W2C(010) (Pbcn) covered by Ta2Ni(101) (I4/mcm) by r2SCAN+rVV10 => W_sep 5.67 J m-2, d_min (film–substrate) 1.99 Å, work function of Ta2Ni minus that of W2C -0.352 eV
delta-Er2S3 [P21/m] by RPBE => lattice parameter a 10.204 Å, lattice parameter b 4.040 Å, unit-cell parameter c 17.763 Å, beta 98.59 degrees
Mg6SiGe3 [Cm] by WC => mean density of states in a window of roughly ±0.4 eV centred on EF 0.298 states/eV per atom
IrTl2AsO8 [Cmmm] by LAK (remark: doubtful: it includes the strain energy of another functional's geometry) => E_f -0.9 eV/atom
GaGd3S6 [Cmc21] by r²SCAN (remark: the magnetic order is undecided) => net spin moment 0.0 μB per atom
As4CrMn3 [P2/m] by r²SCAN => shear modulus 46.5 GPa, modulus of elasticity in tension 112 GPa, lateral contraction ratio ν 0.21, ρ_calc 6.16 g/cm^3, bulk modulus −V(∂P/∂V) 64.1 GPa, universal anisotropy factor AU 0.33
Rb2Te3Tl2 [C2/m] by r2SCAN+rVV10 => small-sphere absorption in water over the 400–700 nm range 19 μm²/μm³, small-sphere absorption in water over the 700–1350 nm range 2.3 μm²/μm³
AuNi3 [Pm-3m] by GGA-PBEsol => lowest ω_opt(Γ) (< 0 if imaginary) 142.1 cm⁻¹